DFT results

compound  space group  method  cell volume (5 atoms) [Å³]
Zr3AlC  Pm-3m  LAK  94.58